Simulation summary

We ran HSEsol on Mn$_2$HgTe$_3$ in I-4m2 (without spin polarization) and found that its calculated band gap E$_g$ is 0.00 eV.